Computed values

Formula; Space group; Case; Method; Remark; Result
beta-gallium(III) oxide; -; Cl_O-Be_Ga complex; HSE06; shallow levels aren't counted; "highest charge state in which the defect is stable 2 e; lowest stable charge state 0 e"
2H-MoS2; P63/mmc; Cl on S's site next to a vacancy of Mo; HSE06; shallow levels aren't counted; highest charge state in which the defect is stable 0 e